formula, space group, functional, energy above hull [meV/atom], cohesive energy [eV/atom], states at Fermi level [per eV per atom], unenhanced Sommerfeld coefficient [mJ/(mol K²)], density [g/cm³], formation energy with spin-orbit coupling [eV/atom]
YAcCu2Ge2, P-3m1, DFT-r2SCAN, 0.0, 4.59, 0.24, 3.42, 7.62, -0.724
AuPt3LaB, "P6/mmm, #191", DFT-r2SCAN, 0.0, 5.94, 0.37, 5.28, 15.03, -0.824